## monoclinic Li<sub>3</sub>BN<sub>2</sub> (space group C2/c)
r²SCAN+rVV10 results
magnetic moment: 0.00 μB per formula unit

## tetragonal MnPd<sub>14</sub>Bi (space group P4/mmm)
r2SCAN results
magnetic moment: 6.17 μB per formula unit

## monoclinic ZnMo<sub>2</sub>O<sub>4</sub> (space group C2/m)
r²SCAN+U results
magnetic moment: 0.00 μB per formula unit

## monoclinic Ca<sub>2</sub>WO<sub>5</sub> (space group P2<sub>1</sub>/c)
HSE06 results
magnetic moment: 0.00 μB per formula unit

## hexagonal YAl<sub>12</sub> (space group P6<sub>3</sub>/m)
r2SCAN results
magnetic moment: 0.00 μB per formula unit

## tetragonal SrAg<sub>2</sub>Si<sub>2</sub> (space group I4/mmm)
PBE results
magnetic moment: 0.00 μB per formula unit

## triclinic NiSb<sub>2</sub>F<sub>12</sub> (space group P-1)
HSE06 results
remark: other calculations of this phase find no net moment
magnetic moment: 2.00 μB per formula unit

## Cl₆GeK₂Mg (space group Fm-3m)
r²SCAN+rVV10 results
magnetic moment: 0.00 μB per formula unit